DFT results

Compound & Space group & Functional & Reflectance (450 nm) [%] & Reflectance (550 nm) [%] & Reflectance (633 nm) [%] & Reflectance (650 nm) [%] \\
\hline
Zr4GaSnN2 & P-6m2 & r2SCAN & 56 & 55 & 51 & 51 \\
Zr8Co2Pt & C2/m & r2SCAN & 54 & 54 & 56 & 57 \\
Y$_{3}$RuB$_{7}$ & Cmcm, No. 63 & r2SCAN & 41 & 41 & 41 & 41 \\
MoCrGaC & P6$_{3}$mc, No. 186 & r2SCAN & 47 & 49 & 51 & 52 \\
RhIrCuSn & F-43m, No. 216 & r2SCAN & 44 & 52 & 54 & 55 \\
Ti$_{6}$ON$_{5}$ & C2/m, No. 12 & r2SCAN & 56 & 74 & 80 & 80 \\